[N12-SX] Cs3Rb3TeSe5 in P31m, No. 157, superlattice period 2 + 2: absorption edge at α = 10 μm⁻¹ = 4.159 eV, reflectivity R(λ = 589 nm) = 10.60 %, index of refraction n for 589 nm light = 1.966, extinction coefficient at 589 nm = 0.011, index of refraction n for 193 nm light = 1.967, extinction coefficient at 193 nm = 1.287
[r2SCAN+rVV10 with HSE06 band edges] vertical AlOCl/Bi2Se3 heterostructure of monolayers: conduction band offset (AlOCl relative to Bi2Se3) = 4.02 eV
[r2SCAN+U] Mo5O12 in Ia-3d, No. 230: ΔEf = -1.9 eV atom⁻¹
[r²SCAN] La0.7Si0.3O1.65–ML MoS2 interface (remark: a learned potential made the glass; this method failed its lab check): volumetric mass density of the gate dielectric = 5.313 g/cm³, optical permittivity of the dielectric = 3.626
[r2SCAN+U] Ba3Fe2InO9 in P-3m1, No. 164: net spin moment = 0.5 μB/atom
[BLYP] LaRuSn (001) surface in C2/m, No. 12, slab thickness = 5.0 Å: work function φ = 1.9 eV
[r²SCAN] Ho2Fe3Al (0001) surface in R-3m, No. 166: work function φ = 3.1 eV
[r²SCAN] orthorhombic dicalcium germanide: average LO phonon energy = 23 meV
[r²SCAN] Pb4Ru4O13 in F-43m: maximum on-site magnetic moment = 1.06 Bohr magnetons, μ0M = 0.00 T, abs(P(EF)) = 0.00 %, magnetic energy difference ΔE = E_other − EFM (lowest-energy other order) = -131 meV per magnetic atom
[r²SCAN] rhombohedral lanthanum aluminium oxide (10-11) surface, terminated by a half layer of LaO over O: position of filled surface states above the valence band edge = 0.30 eV, mean in-plane tensile surface stress = 0.4 N/m
[PET-OMAD-S (machine-learned potential)] Sc4GeSe3 in Fmmm, No. 69: atomic volume = 20 Å^3/atom
[r2SCAN+U] Cu3CoF8 in P1, No. 1: atomic volume = 13 Å^3/atom